compound & space group & case & functional & result \\
\hline
P4$_2$/mnm IrO$_2$(101)/P2$_1$/c ZrO$_2$(110) & - & - & r2SCAN+rVV10 & minimum distance across the interface d$_{min}$ 2.01 Å; interfacial dipole energy 1.11 eV \\
Ba3AlO4F & Pnma & - & r2SCAN & nearest-neighbour bond length d(Al–O) 1.75 Å; nearest-neighbour bond length d(Ba–O) 2.65 Å; nearest-neighbour bond length d(Ba–F) 2.79 Å \\
ErMoC$_2$ & Pnma, No. 62 & - & r2SCAN & plasma frequency 3.34 eV; RMS Fermi velocity 4.07 ×10⁵ m/s; λ × ρ$_0$ 19.8 ×10⁻¹⁶ Ω m²; minimum plasma frequency 2.76 eV; maximum Drude plasma frequency 3.94 eV; ρλ along the most favorable axis 15.4 ×10⁻¹⁶ Ω m² \\
CuMnS$_2$ & I$\bar{4}$2d, No. 122 & - & r2SCAN & magnetisation μ$_{0M}$ 0.62 T; spin polarization at the Fermi level 100 % \\
Ga$_2$SnTe(1 1 2) & I$\bar{4}$2d, No. 122 & - & r2SCAN & γ$_{surf}$ 0.6 J/m² \\
Ti$_2$CrMn$_2$Fe & C2/m, No. 12 & - & PBEsol & lowest optical phonon frequency at Γ (imaginary shown as negative) 182.5 cm-1 \\
Ca$_2$MgRuO$_6$(1 0 $\bar{1}$) & P2$_1$/c, No. 14 & outermost layer O, subsurface O & r2SCAN & γ$_{surf}$ 1.1 J/m² \\
SrLa2Se4 & I-42d & - & r2SCAN+rVV10 & nearest-neighbour bond length d(La–Se) 3.03 Å; nearest-neighbour bond length d(Sr–Se) 3.09 Å \\
inverse spinel magnesium gallium oxide & P4$_1$22, No. 91 & V$_\text{Mg}$ center & r2SCAN with HSE06 band edges & no. of unpaired e⁻ (charge -1) 1; no. of unpaired e⁻ (charge -2) 0.00 \\
Ti3P & Cmcm & (112) surface & PBEsol & γ$_{surf}$ 2.3 J/m² \\
Sr$_4$TiOsO$_8$ & Cmmm, No. 65 & - & r2SCAN & Curie temperature T$_C$ 132 K; magnetic ordering temperature in the mean-field approximation 176 K; Curie-Weiss temperature θ$_{CW}$ 176 K; width of the magnon spectrum 72 meV \\
MgTiGe2O7 & C2, monoclinic & - & HSE06+BSE & binding energy of the lowest Q = 0 exciton 1.548 eV; lowest optically allowed excitonic transition energy 3.929 eV; refractive index at λ = 589 nm from the Bethe–Salpeter equation 1.986 \\